Calculated properties

When tetragonal Mg2Sr3Zr3 (P-4m2, No. 115) is calculated with DFT-PBE, the a-axis lattice constant is 5.389 Å and the unit cell dimension c is 8.536 Å.
We ran DFT-PBEsol on GaAl2As3 (I-4m2) and found that its a-axis lattice constant is 4.026 Å, its unit cell dimension c is 17.02 Å, its calculated density is 4.195 g/cm³ and its average nearest-neighbor distance is 2.461 Å.